NiHf2 [I4/mcm] by PET-OMat-S (machine-learned potential) → conventional cell volume (12 atoms) 214.2 Å³
Zn3Ni2Y [P6/mmm] by HISS → unit cell volume (Z = 1) 91.71 Å³